Computed values

formula  space group  functional  remark  result
Ir3 Mg1 V2  #123  r2SCAN meta-GGA  -  volume of the conventional unit cell 84.94 Å³; number of atoms in the cell 6
Ga1 Mn1 Pt2  #225  CHGNet 0.3.0 (machine-learned potential)  -  volume of the conventional unit cell (16 atoms) 241.5 Å³; volume per atom 15.10 Å³
Ca2La2MgTi3O12  P1  r²SCAN+rVV10  -  volume of the conventional unit cell 232.6 Å³; number of formula units Z 1; volume per atom 11.63 Å³
ordered MgS₀.₂₅Se₀.₇₅  #160  r2SCAN meta-GGA  -  volume of the conventional unit cell (hexagonal axes) 608.5 Å³; number of atoms in the cell 24
Al3 As6 Ga2 In1  #146  PET-MAD-S 1.6+D3(BJ) (machine-learned potential)  -  volume of the conventional unit cell (hexagonal axes) 841.8 Å³; number of formula units Z 3
Ba2TiSnO6  Fm-3m  RPBE  -  volume of the conventional unit cell 566.8 Å³; number of atoms in the cell 40; volume per atom 14.17 Å³
Ge3 S5 Se1  #146  rVV10  -  volume of the conventional unit cell (hexagonal axes) 566.2 Å³; number of formula units Z 3; volume per atom 20.97 Å³
Pb4ZnS2Se3  R-3m  PET-OMat-S (machine-learned potential)  -  volume of the conventional unit cell (hexagonal axes, Z = 3) 795.5 Å³; volume per atom 26.52 Å³
Ca1 O6 Ra2 W1  #225  DFT (PBEsol)  -  volume of the conventional unit cell 605.0 Å³; number of atoms in the cell 40
Ba1 O11 Ti5  #14  r2SCAN meta-GGA  -  volume of the conventional unit cell (Z = 4) 806.5 Å³
B4 Lu1 Mo1  #65  r2SCAN meta-GGA  -  volume of the conventional unit cell (24 atoms) 245.8 Å³
Ca1 F3 Tl1  #221  HSE06 hybrid DFT  doubtful: two programs disagree under PBEsol  volume of the conventional unit cell 90.56 Å³; number of atoms in the cell 5
As4 In6 P1 Sb1  #8  GFN1-xTB (tight binding)  -  volume of the conventional unit cell 689.0 Å³; number of atoms in the cell 24; volume per atom 28.71 Å³
Co1 Mn1 Ni3 Pd3  #99  PET-OMat-S (machine-learned potential)  -  volume of the conventional unit cell 103.5 Å³; number of atoms in the cell 8
Ba1 Mn1 O2  #123  r²SCAN+rVV10  -  volume of the conventional unit cell (4 atoms) 60.28 Å³; volume per atom 15.07 Å³
Cd3 S2 Te1  #119  PET-OMat-S (machine-learned potential)  -  volume of the conventional unit cell (12 atoms) 351.7 Å³; volume per atom 29.31 Å³
Hf2 S1 Se3  #12  PET-OMat-S+D3(BJ) (machine-learned potential)  -  volume of the conventional unit cell 568.9 Å³; number of formula units Z 4
Hg2 Se2 Te1 Zn1  #71  DFT (PBEsol)  -  volume of the conventional unit cell 272.8 Å³; number of atoms in the cell 12; volume per atom 22.74 Å³
ordered CuIn₀.₅Al₀.₅Se₀.₅S₁.₅  #1  r²SCAN+rVV10+SOC  -  volume of the conventional unit cell (8 atoms) 162.2 Å³; volume per atom 20.27 Å³
Hf3 Mg8 Pb4 Zr1  #139  PET-MAD-S 1.6 (machine-learned potential)  -  volume of the conventional unit cell 708.5 Å³; number of formula units Z 2; volume per atom 22.14 Å³
ZnAl2Se4  I-42m  PET-MAD-S 1.6 (machine-learned potential)  -  volume of the conventional unit cell 336.4 Å³; number of formula units Z 2; volume per atom 24.03 Å³
Ca3 F40 Hg1 Ti8  #8  PBE0  -  volume of the conventional unit cell 1645 Å³; number of formula units Z 2
PbZrO3  P4mm  DFT (PBEsol)  -  volume of the conventional unit cell (5 atoms) 71.84 Å³
Cu2 Mg1 Sn2 Zr1  #115  r2SCAN meta-GGA  -  volume of the conventional unit cell 118.7 Å³; number of formula units Z 1; volume per atom 19.79 Å³